Calculated properties

With HSE06, we obtain for a Ge dopant on an Al site (Ge_Al) in amorphous LaAlO3 (remark: this method failed its lab check; a learned potential made the glass) a standard deviation over sites of the transition level above valence band (+1/0) of 0.26 eV, a standard deviation over sites of the transition level above valence band (0/-1) of 0.32 eV and a standard deviation over sites of the transition level above valence band (+1/-1) of 0.25 eV.
Calculations on a Cl dopant on an O site (Cl_O) in amorphous WO3 with HSE06 (remark: this method failed its lab check; a learned potential made the glass; the carrier often lies away from the defect) yield a standard deviation over sites of the transition level above valence band (0/-1) of 0.29 eV and a standard deviation over sites of the transition level above valence band (+1/-1) of 0.19 eV.
With HSE06, we obtain for a Sn dopant on a Hf site (Sn_Hf) in amorphous Al2HfO5 (remark: this method failed its lab check; a learned potential made the glass) a standard deviation over sites of the transition level above valence band (0/-1) of 0.20 eV, a standard deviation over sites of the transition level above valence band (-1/-2) of 0.51 eV and a standard deviation over sites of the transition level above valence band (0/-2) of 0.25 eV.
With HSE06, we obtain for N at an interstitial site (N_i) in amorphous ZrSiO4 (remark: this method failed its lab check; a learned potential made the glass) a standard deviation over sites of the transition level above valence band (+1/0) of 0.53 eV, a standard deviation over sites of the transition level above valence band (0/-1) of 0.30 eV, a standard deviation over sites of the transition level above valence band (-1/-2) of 0.31 eV, a standard deviation over sites of the transition level above valence band (-2/-3) of 0.32 eV, a standard deviation over sites of the transition level above valence band (+1/-1) of 0.17 eV and a standard deviation over sites of the transition level above valence band (-1/-3) of 0.28 eV.
With HSE06, we obtain for interstitial Na in amorphous Si2N2O (remark: this method failed its lab check in oxides; a learned potential made the glass; the carrier often lies away from the defect) a standard deviation over sites of the transition level above valence band (+1/0) of 0.44 eV.